DFT-PBEsol gives In3Ni2 (P-3m1, no. 164) (+1.2% uniaxial strain along [0001]) (remark: doubtful) a ΔE vs. the undeformed cell of 1.256 meV atom⁻¹.